According to DFT (r2SCAN), a Hf3Ta gate electrode on a-HfO2 (remark: a learned potential made the glass) has a metal work function after separation from the dielectric of 3.526 eV and a W_sep (unrelaxed) of 4.123 J m⁻².